Calculations on tetragonal La2Pd3CuZn4 (P-4m2) with r2SCAN yield a permittivity at 633 nm (ε1) of -7.7 and a permittivity at 633 nm (ε2) of 14.

With r2SCAN+SOC, we obtain for mobile electrons in trigonal Ca3Mg2Cu2As4 (P-3m1) (remark: The undoped crystal's own electrons and holes change the coefficient by 10 μV/K or more up to 10¹⁸ per cm³ at 600 K and up to 10¹⁹ at 900 K, and the second set's often at heavier doping and lower temperature too. Those values, of which some even have their sign reversed, hang on the gap, and on giving electrons and holes the same relaxation time. r2SCAN usually makes a gap too narrow. HSE06 gives these bands a gap of 0.87 eV) a Seebeck coefficient at 900 K (doping 1e+18 per cm³) of 59 μV/K, a Seebeck coefficient at 900 K (doping 1e+19 per cm³) of -276 μV/K, a Seebeck coefficient at 900 K (doping 1e+20 per cm³) of -312 μV/K and a Seebeck coefficient at 900 K (doping 1e+21 per cm³) of -152 μV/K.

Calculations on VPd6Sn (P4/mmm) with r2SCAN yield a volume of 15.3 Å³/atom.

With HSE06, we obtain for tetragonal Ti2Au (I4/mmm) a theoretical band gap of 0.00 eV.

Calculations on orthorhombic Mn3Fe2RhAs3 (Amm2) with r2SCAN yield a states at the Fermi level per eV per atom of its element (Mn 3d) of 0.30, a states at the Fermi level per eV per atom of its element (Fe 3d) of 0.53, a states at the Fermi level per eV per atom of its element (Rh 4d) of 0.39, a states at the Fermi level per eV per atom of its element (As 4s) of 0.034 and a states at the Fermi level per eV per atom of its element (As 4p) of 0.23.

With r2SCAN+rVV10, we obtain for tetragonal Ga2SnBi2 (I4/mmm) a field gradient Vzz (Bi) of 15.7 ×10²¹ V/m², a field gradient's asymmetry (Bi) of 0.00, a quadrupole coupling size (Bi) of 160 MHz and a highest NQR line (Bi) of 26.7 MHz.

With HSE06, we obtain for hexagonal AgHF2 (P63/mmc) a mean electron mass of 0.59 m_e.

With r2SCAN+rVV10, we obtain for a (001) slab of tetragonal MgSnSb2 (I-42d) (a half-occupied layer of Sb termination above MgSn) an empty surface states below conduction bottom of 0.23 eV and a tensile surface stress averaged over directions of 0.7 N/m.